DFT results

Ni2O3 in No. 148, double counting: following, bands: r2scan, kelvin: 600, wavelength: 633 by r²SCAN+DMFT at 600 K with a U on the anions -> Eg from paramagnetic DMFT optics 1.2 eV, DMFT reflectance at 633 nm 31 %, DMFT absorption coefficient at 633 nm 30.0 per μm, photon energy at α = 5 × 10⁴ cm⁻¹ for an insulator in DMFT 1.2 eV, solar-weighted absorptance of the 200-nm-thick insulator film from dynamical mean-field theory 73 %